Computed values

Crystal & Space group & Theory & Remark & Result \\
\hline
triclinic Fe$_{3}$LiO$_{4}$ & P$\bar{1}$ & r²SCAN+U & - & total spin moment 5.00 μB per formula unit \\
trigonal CsSi$_{21}$As$_{3}$ & P$\bar{3}$1m & r²SCAN & - & M$_{tot}$ 0.00 μB per formula unit \\
tetragonal Pt$_{4}$SrSi$_{4}$ & I422 & r²SCAN & - & total spin moment 0.00 μB/formula unit \\
monoclinic CrMoAs$_{3}$ & C2/m & r²SCAN & - & total magnetic moment 0.00 μB/formula unit \\
rhombohedral ZrKSe$_{2}$ & R$\bar{3}$m & r²SCAN & - & net magnetic moment 0.00 μB per formula unit \\
xenotime yttrium phosphate & I4$_{1}$/amd & r²SCAN & - & net magnetic moment 0.00 μB/formula unit \\
cubic RuHfK$_{2}$O$_{6}$ & Fm$\bar{3}$m & PBEsol & - & net moment per formula unit 0.25 μB \\
rhombohedral In$_{17}$ScN$_{18}$ & R3m & r²SCAN+rVV10 & - & magnetic moment 0.00 μB/formula unit \\
orthorhombic Pd$_{3}$Ni$_{3}$Mo$_{2}$W & Ama2 & r²SCAN & - & total magnetic moment per formula unit 0.00 μB \\
KNiSbO4 & Cm & r²SCAN+U & - & net magnetic moment per f.u. 0.00 μB \\
La2Y2OsI4 & C2/c & r²SCAN & - & net magnetic moment per f.u. 0.00 μB \\
Gd16MnSi7O40 & P1 & r²SCAN & the magnetic order is undecided & total spin moment 17.00 μB/formula unit \\
monoclinic MgY$_{2}$La$_{2}$ & C2/m & r²SCAN & - & total magnetic moment per formula unit 0.00 μB \\
hexagonal ScAuSe$_{2}$ & P6$_{3}$/mmc & r²SCAN+rVV10 & - & magnetic moment 0.00 μB per formula unit \\
L21 AlMnCo$_{2}$ & - & r²SCAN & - & total spin moment 4.14 μB/formula unit \\
tetragonal Rh$_{2}$FeNb$_{3}$ & P4/mmm & WC & - & magnetic moment per formula unit 0.00 μB \\